r2SCAN run on CdGeO3 (space group C2/c) finished: Debye mean of the sound speeds = 2.90 km/s, highest sound speed in any direction = 6.18 km/s, lowest sound speed in any direction = 2.13 km/s, acoustic impedance of a polycrystal = 31.0 MRayl, least lattice thermal conductivity at 300 K by Cahill's model = 0.93 W/(m K)
r2SCAN run on Al5Sb3Te3 (space group Pmm2) finished: Debye mean of the sound speeds = 2.53 km/s, highest sound speed in any direction = 4.47 km/s, lowest sound speed in any direction = 1.66 km/s, acoustic impedance of a polycrystal = 17.3 MRayl, least lattice thermal conductivity at 300 K by Cahill's model = 0.47 W/(m K)